Computed values

HSE06 hybrid DFT run on TlAg2AlF6 (space group R-3) finished: calculated band gap = 4.22 eV
vdW-DF2 run on Co6Pt2Ni (space group C2/m) finished: calculated band gap = 0.00 eV
evGW0@PBEsol run on Tl5Br4I (space group C2/m), (001) plane strained biaxially by +3%, remaining dimensions unchanged finished: calculated band gap = 3.47 eV
HSE06 hybrid DFT run on Ca6Au2N3Cl (space group P-3m1) finished: calculated band gap = 1.45 eV